Simulation summary

Crystal & Symmetry & Functional & Cell volume (hexagonal axes, 30 atoms) [Å³] \\
\hline
Cd$_{4}$ZnS$_{3}$Te$_{2}$ & R3m & PBEsol & 811.7 \\